DFT results

Task: estimate the HSE06 with spin-orbit coupling result for Hg₂GeTe₄ in I4̄, no. 82.
Answer: inversion energy by HSE06 (negative if inverted) 0.65 eV, band gap by HSE06 with spin-orbit coupling 0.51 eV and topological band gap by HSE06 0.00 eV